| Formula | Symmetry | System | Theory | Remark | Result |
|---|---|---|---|---|---|
| LaYCu<sub>2</sub>S<sub>4</sub> (lanthanum yttrium copper sulfide) | P-3m1 | (11-20) plane strained biaxially by +1.5%, remaining dimensions unchanged | M11 | - | theoretical smallest direct gap 8.245 eV |
| Zn<sub>2</sub>CdAl<sub>3</sub>Bi<sub>3</sub>Te<sub>3</sub> | Cm | - | DFT (r2SCAN) | - | mean electron mass 0.04 m_e |
| Ba<sub>2</sub>HfSe<sub>4</sub> (barium hafnium selenide) | I4/mmm | - | r2SCAN+rVV10 | - | energy above hull 40 meV/atom; cohesive energy 5.18 eV/atom; density 5.93 g/cm³; formation energy with spin-orbit coupling -2.041 eV/atom |
| Ru-Pd-Al compound Ru<sub>2</sub>PdAl<sub>3</sub> | Cmmm | - | DFT (r2SCAN) | - | volume 13.4 Å³/atom |
| Sr<sub>4</sub>CrTaO<sub>8</sub> (strontium chromium tantalum oxide) | Cmmm | - | r2SCAN+U | - | volume 13.9 Å³/atom |
| Ti<sub>2</sub>TeSe<sub>6</sub> | C2/m | hole carriers | HSE06 + SOC | - | highest power factor over relaxation time (300 K) 3.8 ×10¹⁰ W/(m K² s); highest power factor over relaxation time (600 K) 11 ×10¹⁰ W/(m K² s); highest power factor over relaxation time (900 K) 21 ×10¹⁰ W/(m K² s) |
| La-Au-Zn-Sn compound La<sub>2</sub>Au<sub>3</sub>Zn<sub>4</sub>Sn | P-4m2 | - | DFT (r2SCAN) | - | reflectance (450 nm) 51 %; reflectance (550 nm) 58 %; reflectance (633 nm) 60 %; reflectance (650 nm) 62 % |
| C9H10As2 | P21 | - | GLLB-SC | doubtful | mean electron mass 4.29 m_e |
| Hf-Ni-Al compound HfNi<sub>6</sub>Al | P4/mmm | - | DFT (PBEsol) | - | volume 11.7 Å³/atom |
| Sr<sub>3</sub>Bi<sub>2</sub>Se<sub>6</sub> (strontium bismuth selenide) | R-3m | - | r2SCAN+rVV10 and r2SCAN | - | electron Frohlich coupling 1.33; electron polaron binding 24 meV; electron polaron mass 0.38 m_e; mean longitudinal polar phonon 18 meV |
| Ni3Sn | P63/mmc | Co substituting for Sn, 1 in 6 | r2SCAN-L | doubtful: it includes the strain energy of another functional's geometry | substitution energy 1.28 eV |
| SrMnO3 | C2221 | - | r2SCAN+U | - | distance to the next valence band of its spin 0.12 eV |
| Sr<sub>3</sub>La<sub>4</sub>O<sub>9</sub> (strontium lanthanum oxide) | Cc | conduction-band electrons | HSE06 + SOC | - | highest power factor over relaxation time (300 K) 5.3 ×10¹⁰ W/(m K² s); highest power factor over relaxation time (600 K) 12 ×10¹⁰ W/(m K² s); highest power factor over relaxation time (900 K) 16 ×10¹⁰ W/(m K² s) |
| YPaS<sub>4</sub> (yttrium protactinium sulfide) | C2/m | - | hybrid DFT (HSE06) | - | theoretical least direct gap 2.52 eV; theoretical band gap with spin-orbit coupling 2.31 eV; theoretical least direct gap with spin-orbit coupling 2.45 eV |
| GdNiGe (gadolinium nickel germanide) | Pnma | - | DFT (r2SCAN) | - | states at the Fermi level 0.64 per eV per atom |
| MgNiO2 | R-3m | temperature: 300 | r2SCAN+U | - | share of the heat-carrying phonons' scattering that is by four-phonon collisions at 300 K by the Boltzmann equation in r2SCAN+U 6.0 %; free path beyond which half of the heat is carried at 300 K by the Boltzmann equation in r2SCAN+U 44.2 nm; rise in the lattice thermal conductivity in r2SCAN+U at 300 K with one isotope of each element 6.1 % |
| Ba-Sr-Mg-In compound Ba<sub>2</sub>SrMg<sub>2</sub>In<sub>2</sub> | R-3m | - | DFT (r2SCAN) | - | elastic constant (C11) 55.2 GPa; elastic constant (C12) 10.9 GPa; elastic constant (C13) 7.9 GPa; elastic constant (C33) 12.2 GPa; elastic constant (C44) 17.7 GPa; elastic constant (C14) -1.0 GPa |
| BaSrCaWO<sub>6</sub> | P222 | - | DFT (r2SCAN) | - | electron mass (along b) 0.95 m_e; electron mass (along a) 1.1 m_e; electron mass (along c) 1.6 m_e |
| Sn<sub>x</sub>S<sub>1−x</sub>O<sub>2</sub> (x = 0.881) | P4<sub>2</sub>/mnm | random substitutional alloy | DFT (r2SCAN) | - | energy of formation -1.67 eV/atom |
| AgGaSiO<sub>5</sub> | P1 | - | DFT (r2SCAN) | - | density 3.64 g/cm³; energy above competing phases 90 meV/atom; cohesive energy 4.83 eV/atom |
| TiCo<sub>4</sub>Ge<sub>6</sub> (titanium cobalt germanide) | I-42m | - | DFT (r2SCAN) | - | quadrupole coupling size (Co) 27.0 MHz; highest NQR line (Co) 5.73 MHz |
| La<sub>3</sub>AsO<sub>6</sub> | Cmc2<sub>1</sub> | - | DFT (r2SCAN) | - | gap slope with pressure -14.6 meV/GPa; theoretical gap slope with log volume 1.40 eV; theoretical least direct gap slope with log volume 1.18 eV; hydrostatic bulk modulus 96.5 GPa |
| RuBi<sub>4</sub>I<sub>2</sub> (ruthenium bismuth iodide) | I4/m | absolute temperature 300 K | r2SCAN+rVV10 | - | lattice thermal conductivity within one 100 nm grain (a) 0.39 W/(m K); lattice thermal conductivity within one 100 nm grain (b) 0.39 W/(m K); lattice thermal conductivity within one 100 nm grain (c) 1.3 W/(m K) |
| ErPO<sub>4</sub> | I4<sub>1</sub>/amd | - | r2SCAN+D3 | 4f levels left out | theoretical band gap 7.01 eV |
| Y2Fe3Si | P63/mmc | - | DFT (PBEsol) | - | lattice constant a 5.096 Å; lattice constant c 8.144 Å; density 6.772 g/cm³; mean distance to the nearest neighbour 2.657 Å; shortest distance between two atoms 2.511 Å |
| CsCdIBr<sub>2</sub> | P2<sub>1</sub>/m | - | r2SCAN+rVV10 | - | electron density of states mass 0.45 m_e; effective density of conduction states at 300 K 7.6e+18 per cm³; distance to the next conduction band 0.40 eV; hole mass 4.4 m_e; hole density of states mass 5.0 m_e; effective density of valence states at 300 K 2.8e+20 per cm³ |
| Fe-Co-Pt compound Fe<sub>4</sub>Co<sub>3</sub>Pt | I4/mmm | - | PBEsol+DMFT | - | largest lasting moment of a d shell in the paramagnet 2.224 μB; largest instantaneous moment of a d shell 2.583 μB |
| AgHg<sub>2</sub>BS<sub>4</sub> | Pmn2<sub>1</sub> | Li<sub>Hg</sub> | hybrid DFT (HSE06) | - | transition level above valence band (+1/-1) 0.42 eV; transition level below conduction band (+1/-1) 1.22 eV |
| RbLuSe<sub>2</sub> (rubidium lutetium selenide) | P6<sub>3</sub>/mmc | - | r2SCAN+rVV10 | - | hole mass (in the ab plane) 0.52 m_e |
| Ga<sub>3</sub>Al<sub>2</sub>PAs<sub>4</sub> | R3m | uniaxially strained by -1.6% along [11-20] | DFT (r2SCAN) | - | lowest optical phonon at the zone centre (negative if imaginary) 48.44 cm⁻¹ |
| Sr<sub>3</sub>Al<sub>2</sub>As<sub>4</sub> (strontium aluminum arsenide) | C2/c | Cr<sub>Al</sub> | r2SCAN+rVV10 with HSE06 band edges | further charges may be stable | unpaired electrons (charge +1) 2; unpaired electrons (charge 0) 3; unpaired electrons (charge -1) 4; unpaired electrons (charge -2) 5 |
| Cs<sub>4</sub>CdSc<sub>2</sub>Cl<sub>12</sub> (cesium cadmium scandium chloride) | R-3m | +2.25% shear deformation between [11-20] and [1-100] | DFT (r2SCAN) | - | energy relative to the unstrained cell 0.617 meV/atom; shear stress 0.293 GPa |